According to r2SCAN meta-GGA, La2HgC2 [C2/c] has an energy above hull of 0.0 meV/atom, a cohesive energy of 5.16 eV/atom, a states at Fermi level of 0.34 per eV per atom, an unenhanced Sommerfeld coefficient of 4.00 mJ/(mol K²), a density of 7.37 g/cm³ and a formation energy with spin-orbit coupling of -0.468 eV/atom.
At the PBEsol+DMFT level, tetragonal IrNb4Ti4 [I4/mmm] shows an electronic heat capacity coefficient γ of 36.369 mJ/(mol K²).
At the r2SCAN meta-GGA level, tetragonal CuPdZn2 [P4/mmm] shows an energy above hull of 15 meV/atom, a cohesive energy of 3.07 eV/atom, a states at Fermi level of 0.34 per eV per atom, an unenhanced Sommerfeld coefficient of 3.24 mJ/(mol K²) and a density of 9.40 g/cm³.
Measurements on Si (Fd-3m) find a standard entropy of 18.81 J/(mol K) (298 K). Measurements on Si (diamond cubic, Fd-3m) find a heat capacity of 19.5 J/(mol K). Measurements on Si (diamond, Fd-3m) find a Grüneisen parameter of 0.44. Measurements on Si (phase not stated) find a linear thermal expansion coefficient of 2.6 10⁻⁶/K (thermally oxidized Si substrate). At the GGA-PBEsol level, open-framework Si (Si24) shows a lowest optical phonon at the zone centre (negative if imaginary) of 54.93 cm⁻¹, a mean linear thermal expansion coefficient at 300 K of 1.113 10⁻⁶/K, a mean Grüneisen parameter at 300 K of 0.174, a heat capacity at constant pressure at 300 K of 2.419 k_B per atom and an entropy at 298.15 K of 2.509 k_B per atom.
According to PBEsol+DMFT, MoPt2Au2 [P-3m1] (-1% uniaxial strain along [1-100]) has an electronic heat capacity coefficient γ of 12.940 mJ/(mol K²).
According to PBEsol+DMFT, the (10-10) surface of ReB2-type RuB2 [P63/mmc] (10.0 Å film) has an electronic heat capacity coefficient γ of 2.268 mJ/(mol K²).
At the PBEsol+DMFT level, rhombohedral CoLu3O [R-3c] shows an electronic heat capacity coefficient γ of 12.895 mJ/(mol K²).
At the PBEsol+DMFT level, trigonal MoS7SeSn3 [P3m1] shows an electronic heat capacity coefficient γ of 11.41 mJ/(mol K²).
At the r2SCAN meta-GGA level, tetragonal Ca2Ir3NiSi4 [P-4m2] shows an energy above hull of 71 meV/atom, a cohesive energy of 5.75 eV/atom, a states at Fermi level of 0.60 per eV per atom, an unenhanced Sommerfeld coefficient of 14.2 mJ/(mol K²), a density of 8.38 g/cm³ and a formation energy with spin-orbit coupling of -0.852 eV/atom.
At the PBEsol+DMFT level, IrNi5 [P-62m] (+1.5% biaxial strain in the (0001) plane, other dimensions held) shows an electronic heat capacity coefficient γ of 56.406 mJ/(mol K²).
At the r²SCAN+rVV10 level, K2SnBi [Pbcm] shows an energy above hull of 0.0 meV/atom, a cohesive energy of 2.42 eV/atom, a states at Fermi level of 0.17 per eV per atom, an unenhanced Sommerfeld coefficient of 1.64 mJ/(mol K²), a density of 4.63 g/cm³ and a formation energy with spin-orbit coupling of -0.455 eV/atom.
According to PBEsol+DMFT, rhombohedral GaNTi3 [R-3m] has an electronic heat capacity coefficient γ of 13.280 mJ/(mol K²).